{"compound": "La2Y2ScAl3O12", "space_group": "P-4", "method": "GGA-PBEsol", "cell volume V (Z = 1) [Å³]": 219.1, "volume per atom [Å³]": 10.96}
{"compound": "gallium orthovanadate", "space_group": "C2/m", "method": "GGA-PBEsol", "cell volume V [Å³]": 271.7, "number of formula units Z": 4}
{"compound": "Ta2CrRu", "space_group": "P4/mmm", "method": "r²SCAN", "cell volume V (4 atoms) [Å³]": 60.48}
{"compound": "D019 YMg3", "space_group": "P63/mmc", "method": "PET-MAD-S 1.6 (machine-learned potential)", "cell volume V (8 atoms) [Å³]": 201.3, "volume per atom [Å³]": 25.16}
{"compound": "LiCuPaS3", "space_group": "P21/m", "method": "r²SCAN", "cell volume V (12 atoms) [Å³]": 227.6}
{"compound": "VRuGa", "space_group": "I4mm", "method": "PET-OMat-S (machine-learned potential)", "cell volume V [Å³]": 83.05, "number of atoms in the cell": 6}
{"compound": "MoPd5Ag2", "space_group": "I4/mmm", "method": "EAM (force field)", "cell volume V [Å³]": 251.6, "number of formula units Z": 2, "volume per atom [Å³]": 15.72}
{"compound": "TaVCo6", "space_group": "P-6m2", "method": "SevenNet-l3i5 (machine-learned potential)", "cell volume V (Z = 1) [Å³]": 91.99}
{"compound": "Hg2Cd3TeS4", "space_group": "I-4m2", "method": "r²SCAN+rVV10", "cell volume V (20 atoms) [Å³]": 538.2}
{"compound": "Ru3Ir2PdNi6", "space_group": "Pmm2", "method": "HSE", "cell volume V [Å³]": 146.4, "number of formula units Z": 1, "volume per atom [Å³]": 12.20}
{"compound": "Na8SeS3", "space_group": "Pm-3m", "method": "GGA-PBEsol", "cell volume V (12 atoms) [Å³]": 282.2}
{"compound": "CrRuP", "space_group": "Pnma", "method": "MACE-MPA-0 (machine-learned potential)", "remark": "doubtful: it relaxed to a cell whose proportions differ from the given one's by over 8%", "cell volume V (12 atoms) [Å³]": 152.6, "volume per atom [Å³]": 12.72}
{"compound": "HAsTe3", "space_group": "R-3", "method": "PBE+D3", "cell volume V (hexagonal axes, 30 atoms) [Å³]": 717.0}
{"compound": "PbCaCu2Se4", "space_group": "P4/mmm", "method": "MACE-MPA-0 (machine-learned potential)", "cell volume V (Z = 1) [Å³]": 192.1}
{"compound": "CeIrIn5", "space_group": "P4/mmm", "method": "r²SCAN", "cell volume V (7 atoms) [Å³]": 165.7}
{"compound": "FeCoPt4Ni2", "space_group": "I4/mmm", "method": "GGA-PBEsol", "cell volume V [Å³]": 208.0, "number of formula units Z": 2}